Computed values

Task: estimate the rigid-ion Morse (force field) result for Ba3ZnO4 (R-3c).
Answer: volume of the conventional unit cell (hexagonal axes) 907.6 Å³, number of atoms in the cell 48 and volume per atom 18.91 Å³

Task: estimate the r2SCAN result for CaUS3 (Pnma).
Answer: volume of the conventional unit cell (Z = 4) 459.2 Å³ and volume per atom 22.96 Å³

Q: What does r²SCAN+rVV10 give for CuGeAsTe (R3m)?
A: The volume of the conventional unit cell (hexagonal axes) is 290.5 Å³, the number of atoms in the cell is 12 and the volume per atom is 24.21 Å³.

Task: estimate the r²SCAN+rVV10 result for CsSnTe2 (I4/mcm).
Answer: volume of the conventional unit cell 626.2 Å³ and number of atoms in the cell 16

Q: What does MACE-MPA-0 (machine-learned potential) give for VTa3C3Si (R3m)?
A: The volume of the conventional unit cell (hexagonal axes, 24 atoms) is 289.4 Å³.

Q: What does r2SCAN give for Pd6As (P4/mmm)?
A: The volume of the conventional unit cell (Z = 1) is 109.5 Å³ and the volume per atom is 15.64 Å³.

Q: What does HSE12s give for BaSrF2 (R-3m)?
A: The volume of the conventional unit cell (hexagonal axes, 12 atoms) is 340.5 Å³ and the volume per atom is 28.38 Å³.

Q: What does PET-OMat-S (machine-learned potential) give for cubic double perovskite Ba2ZnWO6?
A: The volume of the conventional unit cell is 562.6 Å³ and the number of formula units Z is 4.

Q: What does r2SCAN give for TbCo2P2 (I4/mmm)?
A: The volume of the conventional unit cell (Z = 2) is 137.5 Å³.

Task: estimate the r²SCANh result for anatase HfO2.
Answer: volume of the conventional unit cell 167.5 Å³ and number of formula units Z 4

Task: estimate the r²SCAN+U result for NiHfTi12O28 (C2/m).
Answer: volume of the conventional unit cell (Z = 2) 880.3 Å³

Q: What does r2SCAN give for Be4CoS5 (I-4)?
A: The volume of the conventional unit cell is 304.0 Å³ and the number of atoms in the cell is 20.

Task: estimate the r2SCAN result for TiAl2 (I4_1/amd).
Answer: volume of the conventional unit cell 376.6 Å³ and number of atoms in the cell 24

Q: What does r2SCAN give for LaTl2BiSe4 (P2/m)?
A: The volume of the conventional unit cell (Z = 1) is 250.5 Å³.

Task: estimate the PBEsol result for NbTaMo2 (Fm-3m).
Answer: volume of the conventional unit cell 260.9 Å³, number of atoms in the cell 16 and volume per atom 16.31 Å³

Q: What does PBE give for ScAl2N3 (P3m1)?
A: The volume of the conventional unit cell is 71.84 Å³ and the number of formula units Z is 1.

Q: What does PBE give for ZrTiC2 (Pmmn)?
A: The volume of the conventional unit cell is 93.42 Å³ and the number of formula units Z is 2.

Task: estimate the r²SCAN+U result for LiFe3O5 (P2_1).
Answer: volume of the conventional unit cell 235.6 Å³ and number of formula units Z 2

Task: estimate the LDA result for Ba4Mg3ZnAl2 (Cm).
Answer: volume of the conventional unit cell 612.5 Å³ and number of formula units Z 2

Q: What does r2SCAN give for GdCu4In (F-43m)?
A: The volume of the conventional unit cell is 374.7 Å³ and the number of atoms in the cell is 24.

Q: What does r2SCAN give for Au2ZnSiS4 (Pc)?
A: The volume of the conventional unit cell (Z = 2) is 355.4 Å³.

Task: estimate the rev-vdW-DF2 result for Ga3AlB2N6 (Amm2).
Answer: volume of the conventional unit cell 302.7 Å³ and number of formula units Z 2

Q: What does r2SCAN give for TiNb2Mo6 (P-31m)?
A: The volume of the conventional unit cell is 145.3 Å³, the number of atoms in the cell is 9 and the volume per atom is 16.14 Å³.

Q: What does r2SCAN give for ZrCo2Ag (P3)?
A: The volume of the conventional unit cell (60 atoms) is 894.0 Å³ and the volume per atom is 14.90 Å³.